Computed values

Q: What does r²SCAN give for tetragonal GeNiTh (P4/nmm) (remark: the magnetic order is undecided)?
A: The total magnetic moment is 0.3 μB/formula unit.